With r²SCAN, we obtain for rhombohedral LiBeAs (R3m, rhombohedral) a cell volume V (hexagonal axes, Z = 9) of 362.1 Å³ and a volume per atom of 13.41 Å³.

Calculations on cubic RaTiF6 (F-43m, cubic) with PBEsol yield a cell volume V of 568.3 Å³ and a number of atoms in the cell of 32.

With r²SCAN, we obtain for monoclinic NbAu5Cd (Cm, monoclinic) a cell volume V of 248.8 Å³, a number of formula units Z of 2 and a volume per atom of 17.77 Å³.

With PET-MAD-S 1.6 (machine-learned potential), we obtain for cubic Zr3Cu2Zn (Fd-3m, cubic) a cell volume V of 1667 Å³ and a number of formula units Z of 16.

With Stillinger-Weber (force field), we obtain for orthorhombic Zn5S3SeTe (Imm2, orthorhombic) a cell volume V (20 atoms) of 446.9 Å³.

With r²SCAN, we obtain for TaNb4N5 (P-6m2) a cell volume V of 108.5 Å³, a number of atoms in the cell of 10 and a volume per atom of 10.85 Å³.

With PBEsol, we obtain for CdHgBe2S4 (P3m1) a cell volume V of 153.6 Å³, a number of formula units Z of 1 and a volume per atom of 19.21 Å³.

With r²SCAN, we obtain for NbN (R3m) a cell volume V (hexagonal axes) of 129.6 Å³, a number of atoms in the cell of 12 and a volume per atom of 10.80 Å³.

With r²SCAN, we obtain for orthorhombic YPd2Ga4 (Pnma, orthorhombic) a cell volume V of 484.1 Å³ and a number of atoms in the cell of 28.

Calculations on Pb5S2Se2Te (R-3m) with PBEsol yield a cell volume V (hexagonal axes, 30 atoms) of 846.1 Å³ and a volume per atom of 28.20 Å³.

Calculations on monoclinic VMo2GeSi5 (Cm, monoclinic) with SevenNet-0 (machine-learned potential) yield a cell volume V (Z = 2) of 246.6 Å³.

Calculations on orthorhombic CaLa2Ag4Al7 (Immm, orthorhombic) with r²SCAN yield a cell volume V of 584.6 Å³ and a number of atoms in the cell of 28.

Calculations on ε1-Cu3Ge (Pmmn) with r²SCAN yield a cell volume V (8 atoms) of 99.09 Å³.

With r2SCANh, we obtain for tetragonal BaSrCl4 (P4/mmm, tetragonal) a cell volume V (6 atoms) of 183.7 Å³.

Calculations on tetragonal TaRu2Sb (P4/mmm, tetragonal) with PBEsol yield a cell volume V of 63.74 Å³, a number of atoms in the cell of 4 and a volume per atom of 15.93 Å³.

Calculations on melilite-type Ba2ZnGe2O7 with r²SCAN yield a cell volume V (Z = 2) of 390.0 Å³.